Formula  Symmetry  Method  Calculated smallest direct gap from G0W0 with spin-orbit coupling [eV]  Calculated energy of the minimum direct gap above Eg in G₀W₀ with SO coupling [eV]
Mg2GeSiN4  I-4  G0W0 from r2SCAN (with r2SCAN's spin-orbit coupling added)  5.51  0.11
magnesium mercury cadmium sulfide MgHg₂CdS₄  I-42m  G0W0 from r2SCAN (with r2SCAN's spin-orbit coupling added)  1.88  0.00